crystal, symmetry, theory, result
orthorhombic Ta5WAs2, #71, r²SCAN, "abs. cross section per particle volume (small sphere in water, 400–700 nm) 12 μm²/μm³; abs. cross section per particle volume (small sphere in water, 700–1350 nm) 4.2 μm²/μm³"
monoclinic CaBi2O4, #12, PBEsol, formation energy per atom -1.8 eV atom⁻¹
monoclinic ordered Ti0.75Zr0.25Ru, #12, HSE06, N(E) within ~0.4 eV of EF 0.183 states/eV per atom
hexagonal Ti3W3Ge2Si, #189, WC, N(E) within ~0.4 eV of EF 0.750 states/eV per atom